Computed values

According to r²SCAN, CaAg2GaAl (space group Imm2) has an absorption of a small sphere in water (400 to 700 nm) of 25 μm²/μm³ and an absorption of a small sphere in water (700 to 1350 nm) of 5.5 μm²/μm³. At the r²SCAN level, GeSe4Si3Y8 (space group R-3m, rhombohedral) shows an absorption of a small sphere in water (400 to 700 nm) of 16 μm²/μm³ and an absorption of a small sphere in water (700 to 1350 nm) of 6.5 μm²/μm³. According to r²SCAN, Pd2PtZn (space group P4/mmm, tetragonal) has an absorption of a small sphere in water (400 to 700 nm) of 16 μm²/μm³ and an absorption of a small sphere in water (700 to 1350 nm) of 4.1 μm²/μm³. At the r²SCAN level, CoPt3 (space group Pmm2, orthorhombic) shows an absorption of a small sphere in water (400 to 700 nm) of 13 μm²/μm³ and an absorption of a small sphere in water (700 to 1350 nm) of 3.0 μm²/μm³. According to r²SCAN, Ge2MgPt4 (space group P42/mnm, tetragonal) has an absorption of a small sphere in water (400 to 700 nm) of 18 μm²/μm³ and an absorption of a small sphere in water (700 to 1350 nm) of 6.3 μm²/μm³. According to r²SCAN, As4CoPd (space group P2/m, monoclinic) has an absorption of a small sphere in water (400 to 700 nm) of 9.0 μm²/μm³ and an absorption of a small sphere in water (700 to 1350 nm) of 3.4 μm²/μm³. At the r²SCAN level, Zr3AgO (space group Pm-3m) shows an absorption of a small sphere in water (400 to 700 nm) of 16 μm²/μm³ and an absorption of a small sphere in water (700 to 1350 nm) of 6.1 μm²/μm³. At the r²SCAN level, Ga12La4Ni (space group Im-3m, cubic) shows an absorption of a small sphere in water (400 to 700 nm) of 12 μm²/μm³ and an absorption of a small sphere in water (700 to 1350 nm) of 3.2 μm²/μm³. According to r²SCAN, Sc6Cu5 (space group Immm) has an absorption of a small sphere in water (400 to 700 nm) of 26 μm²/μm³ and an absorption of a small sphere in water (700 to 1350 nm) of 7.8 μm²/μm³. According to r²SCAN, H3IrY (space group Cmcm, orthorhombic) has an absorption of a small sphere in water (400 to 700 nm) of 17 μm²/μm³ and an absorption of a small sphere in water (700 to 1350 nm) of 1.4 μm²/μm³. According to r²SCAN, CoTa2V3 (space group R-3m, rhombohedral) has an absorption of a small sphere in water (400 to 700 nm) of 10 μm²/μm³ and an absorption of a small sphere in water (700 to 1350 nm) of 3.3 μm²/μm³. At the r²SCAN level, Cu2RhZn (space group I-4m2, tetragonal) shows an absorption of a small sphere in water (400 to 700 nm) of 17 μm²/μm³ and an absorption of a small sphere in water (700 to 1350 nm) of 5.6 μm²/μm³. At the r²SCAN level, HfNiSi3 (space group Cmmm, orthorhombic) shows an absorption of a small sphere in water (400 to 700 nm) of 11 μm²/μm³ and an absorption of a small sphere in water (700 to 1350 nm) of 4.2 μm²/μm³. At the r²SCAN level, Ba2Pd4AuSn3 (space group P-4m2) shows an absorption of a small sphere in water (400 to 700 nm) of 30 μm²/μm³ and an absorption of a small sphere in water (700 to 1350 nm) of 6.7 μm²/μm³. At the r²SCAN level, Ca2Au3Ga4Bi (space group P-4m2) shows an absorption of a small sphere in water (400 to 700 nm) of 16 μm²/μm³ and an absorption of a small sphere in water (700 to 1350 nm) of 4.8 μm²/μm³. At the r²SCAN level, Pt2As (space group C2/m) shows an absorption of a small sphere in water (400 to 700 nm) of 13 μm²/μm³ and an absorption of a small sphere in water (700 to 1350 nm) of 4.1 μm²/μm³. At the r²SCAN level, Ga6La2Mg (space group P-3m1, trigonal) shows an absorption of a small sphere in water (400 to 700 nm) of 11 μm²/μm³ and an absorption of a small sphere in water (700 to 1350 nm) of 3.2 μm²/μm³. According to r²SCAN, HfIn2Mg (space group P4/mmm, tetragonal) has an absorption of a small sphere in water (400 to 700 nm) of 9.0 μm²/μm³ and an absorption of a small sphere in water (700 to 1350 nm) of 5.0 μm²/μm³. According to r²SCAN, AgNdPb (space group P63mc, hexagonal) has an absorption of a small sphere in water (400 to 700 nm) of 12 μm²/μm³ and an absorption of a small sphere in water (700 to 1350 nm) of 2.9 μm²/μm³. According to r²SCAN, NdNiGe2 (space group Cmcm) has an absorption of a small sphere in water (400 to 700 nm) of 15 μm²/μm³ and an absorption of a small sphere in water (700 to 1350 nm) of 6.7 μm²/μm³. At the r²SCAN level, CoIr (space group Pmmn, orthorhombic) shows an absorption of a small sphere in water (400 to 700 nm) of 8.5 μm²/μm³ and an absorption of a small sphere in water (700 to 1350 nm) of 2.7 μm²/μm³. According to r²SCAN, Ba2MgSn6 (space group P-3m1) has an absorption of a small sphere in water (400 to 700 nm) of 12 μm²/μm³ and an absorption of a small sphere in water (700 to 1350 nm) of 4.1 μm²/μm³. According to r²SCAN, PrCr2Si2C (space group P4/mmm) has an absorption of a small sphere in water (400 to 700 nm) of 13 μm²/μm³ and an absorption of a small sphere in water (700 to 1350 nm) of 5.6 μm²/μm³. At the r²SCAN level, Ga2Ni4Sc3 (space group C2/m, monoclinic) shows an absorption of a small sphere in water (400 to 700 nm) of 18 μm²/μm³ and an absorption of a small sphere in water (700 to 1350 nm) of 6.5 μm²/μm³. According to r²SCAN, CuGa4Sr (space group Cmcm, orthorhombic) has an absorption of a small sphere in water (400 to 700 nm) of 12 μm²/μm³ and an absorption of a small sphere in water (700 to 1350 nm) of 2.8 μm²/μm³. According to r²SCAN, Ca2AgAl (space group P4/mmm) has an absorption of a small sphere in water (400 to 700 nm) of 32 μm²/μm³ and an absorption of a small sphere in water (700 to 1350 nm) of 6.3 μm²/μm³. According to r²SCAN, Ga3SrY (space group Cmcm, orthorhombic) has an absorption of a small sphere in water (400 to 700 nm) of 18 μm²/μm³ and an absorption of a small sphere in water (700 to 1350 nm) of 6.6 μm²/μm³. According to r²SCAN, Si3SrY (space group Cmcm, orthorhombic) has an absorption of a small sphere in water (400 to 700 nm) of 19 μm²/μm³ and an absorption of a small sphere in water (700 to 1350 nm) of 5.3 μm²/μm³. At the r²SCAN level, CuS2Sc6Se3 (space group C2/m, monoclinic) shows an absorption of a small sphere in water (400 to 700 nm) of 27 μm²/μm³ and an absorption of a small sphere in water (700 to 1350 nm) of 9.1 μm²/μm³. According to r²SCAN, InIrRuY2 (space group Imm2, orthorhombic) has an absorption of a small sphere in water (400 to 700 nm) of 14 μm²/μm³ and an absorption of a small sphere in water (700 to 1350 nm) of 5.4 μm²/μm³. At the r²SCAN level, MoRh2Pt (space group Amm2) shows an absorption of a small sphere in water (400 to 700 nm) of 5.7 μm²/μm³ and an absorption of a small sphere in water (700 to 1350 nm) of 2.5 μm²/μm³. According to r²SCAN, Sr2Ag12Ga5 (space group R-3m) has an absorption of a small sphere in water (400 to 700 nm) of 21 μm²/μm³ and an absorption of a small sphere in water (700 to 1350 nm) of 2.7 μm²/μm³.